Simulation summary

[Meep, on r2SCAN+rVV10] Sc3Te2Se2 (C2/m), gap: HSE06: mask-induced best-focus difference between two pitches = 6.2 nm, dense-line contrast of the mask = 98.5 %